First-principles data

Compound & Space group & Method & Result \\
\hline
Gd3Ga5O12 & Ia-3d & r2SCAN meta-GGA & unit cell volume 1901 Å³; number of formula units Z 8 \\
BiSc2SbO8 & No. 13 & r2SCAN+rVV10 & unit cell volume (24 atoms) 288.5 Å³ \\